DFT results

| Compound | Symmetry | Functional | Volume of the unit cell [Å³] | Number of atoms in the cell |
|---|---|---|---|---|
| MnP-type IrSi | Pnma | MACE-MPA-0 (a learned potential that was trained on PBE), at its own relaxed structure and not DFT's | 115.2 | 8 |